r2SCAN+D3(BJ)-ATM run on BaCaGa4O8 [Imm2], at 15 GPa finished: relative permittivity εr (electronic contribution, averaged over directions) = 3.412, direction-averaged n(0) = 1.847